Compound & Symmetry & Functional & Result \\
\hline
CuMnP2O7 & C2 & r²SCAN+U & antiferromagnetic transition temperature 59 K; mean-field transition temperature T_MF 119 K; Weiss constant θ -37 K; total magnon bandwidth W_mag 71 meV; speed of the fastest magnons 4.7 km s⁻¹; spin-wave velocity along the slowest direction 0.22 km s⁻¹ \\
TaCrIr₂ & P4/mmm, no. 123 & r2SCAN & antiferromagnetic transition temperature 409 K; mean-field transition temperature T_MF 624 K; total magnon bandwidth W_mag 240 meV; speed of the fastest magnons 57 km s⁻¹ \\
ScTiO₃ & R3̄, no. 148 & r²SCAN+U & antiferromagnetic transition temperature 22 K; mean-field transition temperature T_MF 40 K; Weiss constant θ 30 K; total magnon bandwidth W_mag 42 meV; speed of the fastest magnons 2.0 km s⁻¹ \\